Formula, Symmetry, Functional, Remark, Energy of mixing from InGaSe2 and InAlSe2 in the C2/c structure [meV/atom]
ordered In₀.₅Al₀.₂₅Ga₀.₂₅Se, No. 5, GGA-PBEsol, doubtful: the cell and its end members may not have kept one structure, 1.574